Calculations on BiCu3O2(SeO3)2I (space group Pmmn) with r2SCAN+rVV10 yield an energy above hull of 0.0 meV/atom, a cohesive energy of 3.89 eV/atom, a density of 5.98 g/cm³ and a formation energy with spin-orbit coupling of -0.879 eV/atom.
Calculations on InCrSnF₆ (space group P3m1) with r2SCAN+U+rVV10 yield an energy above hull of 69 meV/atom, a density of 4.77 g/cm³ and a formation energy with spin-orbit coupling of -2.530 eV/atom.